Simulation summary

According to SOGGA, Pd4Co5 (I4/mmm) (remark: another spin order may be lower) has a magnetic moment of 10.32 μB per formula unit. At the r²SCAN+rVV10 level, KSn6Ge24MoTe32 (R3m, #160) (remark: the magnetic order is undecided) shows a magnetic moment of 3.00 μB per formula unit. According to LDA, hexagonal Mn3Sn (P63/mmc) (remark: other calculations of this phase find no net moment) has a magnetic moment of 9.58 μB per formula unit. According to HSE06, HgCd3Te4 (I-42m, #121) has a magnetic moment of 0.00 μB per formula unit.